crystal	symmetry	case	method	remark	ω$_{max}$(Γ) [cm⁻¹]
tetragonal Ru$_{3}$Al$_{2}$Si	P4/mmm, no. 123	lattice parameters set to Co$_{3}$Al$_{2}$Si values	DFT (r2SCAN)	without LO-TO splitting	471
CdHfF6	Fm-3m	at 16 GPa	DFT (r2SCAN)	without LO-TO splitting	806
MgCa2F6	P-31m	-	DFT (r2SCAN)	without LO-TO splitting	438
tetragonal CaLaCo$_{4}$P$_{4}$	P4/mmm, no. 123	-	SevenNet-0 (machine-learned potential)	without LO-TO splitting	353
orthorhombic Cs$_{2}$HfS$_{3}$	Cmcm, no. 63	-	r²SCAN+rVV10	without LO-TO splitting	397
triclinic CaFeF$_{6}$	P$\bar{1}$, no. 2	-	r²SCAN+U	without LO-TO splitting	651
rhombohedral Sn$_{2}$GeSe$_{6}$	R$\bar{3}$, no. 148	-	rVV10	without LO-TO splitting	230
tetragonal NaAlO$_{2}$	I$\bar{4}$2d, no. 122	-	DFT (r2SCAN)	without LO-TO splitting	811
monoclinic C$_{14}$H$_{8}$S$_{6}$	P2$_{1}$/c, no. 14	at p = 4 GPa	rVV10	without LO-TO splitting	3239
In2Te3	Imm2	-	r²SCAN+rVV10	without LO-TO splitting	186
Ba4PI4Br	C2/m	+0.8% biaxial strain in the (100) plane	DFT-PBEsol	without LO-TO splitting	195
cubic MgHfCo$_{2}$	Fm$\bar{3}$m, no. 225	-	DFT-PBEsol	without LO-TO splitting	330
rhombohedral TlBS$_{2}$	R$\bar{3}$m, no. 166	-	DFT (r2SCAN)	without LO-TO splitting	738
La2AsO2	I4/mmm	-	DFT-PBEsol	without LO-TO splitting	461
Pb3Sn2SeTe4	I4mm	+2.4% uniaxial strain along [100], other dimensions held	DFT (r2SCAN)	without LO-TO splitting	142
tetragonal PtNi$_{2}$Al	I$\bar{4}$m2, no. 119	-	hybrid DFT (HSE06)	doubtful; without LO-TO splitting	305